Computed values

Ag11V12O36 in C2; r2SCAN+U (remark: the magnetic order is undecided); total magnetic moment per formula unit 0.91 μB
tetragonal Nb3Si2 in P4/mbm; r2SCAN+rVV10; total spin moment 0.00 μB per formula unit